DFT results

[r²SCAN shifted to the HSE06 gap] Pt2CuS4 in P2/m: 589 nm refractive index for polarization 45° off the c-axis = 4.38, refractive index for 589 nm light polarised at an angle of 20° to the a-axis = 5.48, b-axis refractive index at 589 nm = 4.75
[HSE06] As2Te2S in R-3m: calculated bandgap = 1.01 eV
[HSE06] TiMg6O8 in Fm-3m, Nb dopant on a Ti site: trap level Et − Ev (+/0) = 4.15 eV, donor ionization energy (+/0) = 1.32 eV
[PBEsol] TiZr3Se4 in Fdd2, -1.6% biaxial strain parallel to (100): cell volume per atom = 18.4 Å^3/atom
[r2SCAN] Sn2MgO5 in Cmcm, absolute temperature 300 K: median mean free path of heat-carrying phonons = 100 nm, median heat-carrier speed = 3.3 km/s, median τph (heat carriers) = 26 ps
[r2SCAN] Al3La2Li in R-3m: Drude plasma frequency = 4.12 eV, rms band velocity at the Fermi level = 5.42 ×10⁵ m/s, product of resistivity and mean free path = 16.9 ×10⁻¹⁶ Ω m², lowest free-carrier plasma energy = 2.91 eV, maximum plasma energy ħω_p = 4.60 eV, resistivity–mean free path product along the best axis = 14.2 ×10⁻¹⁶ Ω m²
[r²SCAN+U] V3O4F2 in Pmn21: magnetic moment per atom = 0.56 Bohr magnetons per atom
[r²SCAN with HSE06 band edges] rhodium monotelluride on top of 4H-SiC(0001) (remark: this method failed its lab check): Schottky barrier Φn = 0.66 eV, Schottky barrier Φp = 2.48 eV
[PBEsol] GaBAs2 in Cm: cell volume per atom = 17.9 Å^3/atom
[r²SCAN+rVV10 with HSE06 band edges] sodium oxide (111)/calcium molybdate (101) heterojunction, lattice match 2: ΔEv (Na2O relative to CaMoO4) = 2.65 eV, ΔEc (Na2O relative to CaMoO4) = 1.42 eV
[r2SCAN] Au6Pd6Y in Immm: Drude plasma frequency = 4.66 eV, rms band velocity at the Fermi level = 5.87 ×10⁵ m/s, product of resistivity and mean free path = 14.2 ×10⁻¹⁶ Ω m², lowest free-carrier plasma energy = 4.52 eV, maximum plasma energy ħω_p = 4.85 eV, resistivity–mean free path product along the best axis = 12.7 ×10⁻¹⁶ Ω m²
[PET-OMat-S (machine-learned potential)] Fe2Al in I4/mmm: highest phonon frequency at q = 0 for the cell used in the calculation = 329.8 cm⁻¹
[r2SCAN] Sn2Ga3Ir6B2 in P-62m: volume-normalized absorption cross section of a small nanosphere in water (400–700 nm) = 14 μm²/μm³, volume-normalized absorption cross section of a small nanosphere in water (700–1350 nm) = 8.1 μm²/μm³
[MS1] SnCoRh2 (1 0 0) surface in I4/mmm, 6.0 Å slab: magnetic moment per atom = 0.62 Bohr magnetons per atom
[r²SCAN+rVV10] CuSiS3 in C2/m: magnetic moment per atom = 0.18 Bohr magnetons per atom
[r²SCAN+rVV10] Zn2Cu2Ba3As4 in P-3m1, absolute temperature 300 K: phonon frequency below which 50% of the heat is carried for a grain size of 100 nm = 58 cm⁻¹, phonon frequency below which 90% of the heat is carried for a grain size of 100 nm = 107 cm⁻¹
[r²SCAN+rVV10] CeCaAs2 in R-3m: main component Vzz of the EFG tensor at Ca = -0.44 ×10²¹ V/m², Ca quadrupolar asymmetry parameter ηQ = 0.00, Ca NQCC (absolute value) = 0.430 MHz, highest-frequency Ca NQR line = 0.092 MHz, main component Vzz of the EFG tensor at As = 1.64 ×10²¹ V/m², As quadrupolar asymmetry parameter ηQ = 0.00
[HSE06 with spin–orbit coupling] AuNa2Sb in Cmcm: intrinsic Seebeck coefficient at 300 K = -172 uV/K, intrinsic Seebeck coefficient at 600 K = -118 uV/K, intrinsic Seebeck coefficient at 900 K = -100 uV/K
[PET-OMat-S (machine-learned potential)] CuZnTiHf in P4mm (remark: without LO-TO splitting): highest phonon wavenumber at q = 0 (without LO–TO splitting) = 247 cm⁻¹
[r²SCAN+D3(BJ)] chlorine azide (N3Cl) in Cmc2_1, at 2 GPa: lowest optical-branch frequency at the BZ center (negative for an imaginary mode) = 84.46 cm⁻¹
[r²SCAN+rVV10] W2TeSe3 in P3m1: cell volume per atom = 21.8 Å^3/atom
[r2SCAN] Co5ScP2 in Immm: E_f = -0.52 eV per atom
[r2SCAN] BiCu2O2(AsO4) in Pnma: elastic constant C11 = 104 GPa, elastic constant C12 = 44.3 GPa, elastic constant C13 = 57.4 GPa, elastic constant C22 = 256 GPa, elastic constant C23 = 61.7 GPa, elastic constant C33 = 84.9 GPa
[r2SCAN] Bi2CoZr6 in P-62m: Fermi-level density of states g(EF) in the presence of SOC = 0.66 per eV per atom
[PBEsol] CaNaRb2F6 in Fm-3m (remark: without LO-TO splitting): highest phonon wavenumber at q = 0 (without LO–TO splitting) = 399 cm⁻¹
[r2SCAN] Ga5Mn2 in P4/mbm, absolute temperature 300 K (remark: metallic, and in good metals electrons carry most of the heat; the lattice part leaves out scattering by electrons, so may be too high): PBEsol Wiedemann-Franz electronic thermal conductivity κel at 300 K = 21 W m⁻¹ K⁻¹, lattice thermal conductivity κL = 5.2 W m⁻¹ K⁻¹, lattice thermal conductivity without isotope scattering = 5.2 W m⁻¹ K⁻¹, κ_lat (grain size 100 nm) = 4.4 W m⁻¹ K⁻¹, thermal diffusivity due to phonons = 2.0 mm²/s, CV = 2.64 MJ/(m³ K), anharmonic phonon linewidth as a percentage of phonon frequency (weighted by heat capacity) = 1.6
[r2SCAN] Zn7Mg2Ca3 in R-3m: density of states at the Fermi energy = 0.43 per eV per atom
[r²SCAN+rVV10] amorphous Sn0.8Ga0.2O1.9 (remark: a learned potential made the glass): mass density = 6.394 g/cm^3, elastic modulus (E) = 124.839 GPa, mean coordination of the cations = 5.769, average bond length = 2.045 angstrom, energy of formation ΔEf = -1.776 eV per atom
[r²SCAN+rVV10] Bi2Ba3Se6 in C2/m: elastic constant C46 = 4.6 GPa
[EAM (force field)] W5Mo4 in I4/mmm, at 2.5 GPa: lowest optical-branch frequency at the BZ center (negative for an imaginary mode) = 113.8 cm⁻¹
[r²SCAN+rVV10 with HSE06 band edges] SrN2O6(100)/gallium arsenide (100) heterojunction: ΔEv (SrN2O6 relative to GaAs) = -4.58 eV, ΔEc (SrN2O6 relative to GaAs) = -0.11 eV
[r2SCAN] La6Ga2N in C2/m: worst-axis resistivity scaling figure of merit ρ0 × λ = 37.8 ×10⁻¹⁶ Ω m²